DFT results

TiRh [P4/mmm] by r2SCAN meta-GGA => differential Raman cross section per unit volume of the strongest line 0 ×10⁻⁹ per cm per sr, spectrally integrated Raman efficiency (all bands) 0 ×10⁻⁹ per cm per sr